UO2Cl2 (R-3m) / rVV10 / compression modulus 32 GPa
CdSb₆S₈I₄ (P-1, #2) / r2SCAN+rVV10 / E_form -0.4 eV per atom